NbTaGe (P4/nmm, No. 129) by r2SCAN -> volume of the unit cell (Z = 2) 103.3 Å³
hcp Al (P63/mmc) by EAM (force field) -> volume of the unit cell 34.03 Å³, number of atoms in the cell 2
V2CAs2 (R-3m) by rev-vdW-DF2 -> volume of the unit cell (hexagonal axes) 221.4 Å³, number of atoms in the cell 15
Zr2NbSi2 (P4/mbm) by MACE-MPA-0 (machine-learned potential) -> volume of the unit cell (Z = 2) 176.9 Å³
Pt3In8Ga (Pm-3m, No. 221) by MACE-MPA-0 (machine-learned potential) -> volume of the unit cell 277.4 Å³, number of formula units Z 1, volume per atom 23.12 Å³
BaMoN2 (P4/nmm, No. 129) by r2SCAN -> volume of the unit cell (Z = 2) 131.5 Å³
Zr3O (Cmmm, No. 65) by r2SCAN -> volume of the unit cell 142.3 Å³, number of atoms in the cell 8
Mg4Cu3AgAl4 (P2/m, No. 10) by SevenNet-0 (machine-learned potential) -> volume of the unit cell (12 atoms) 199.2 Å³, volume per atom 16.60 Å³
C14H12F4At2N2 (P21/c) by r2SCAN+D3(BJ) -> volume of the unit cell (68 atoms) 815.3 Å³
BaMnSi2O6 (P21) by r2SCAN+U -> volume of the unit cell 315.2 Å³, number of formula units Z 2
VO(AsO4) (Pnma, No. 62) by r2SCAN -> volume of the unit cell 362.9 Å³, number of formula units Z 4
Ti3AlN (Pm-3m, No. 221) by r2SCAN -> volume of the unit cell (5 atoms) 69.50 Å³
rhombohedral BiFeO3 by HSEsol -> volume of the unit cell (hexagonal axes, Z = 6) 363.3 Å³
(H3O)PbI3 (R-3, No. 148) by r2SCAN -> volume of the unit cell (hexagonal axes) 1390 Å³, number of atoms in the cell 48
Pt2NCl (P-4m2, No. 115) by r2SCAN -> volume of the unit cell (4 atoms) 62.04 Å³
Pd15ReSe32 (P-1, No. 2) by r2SCAN -> volume of the unit cell 996.0 Å³, number of atoms in the cell 48